DFT-r2SCAN run on Sn2PbLi2 (P4/mmm, No. 123) finished: net magnetic moment = 0.00 μB per formula unit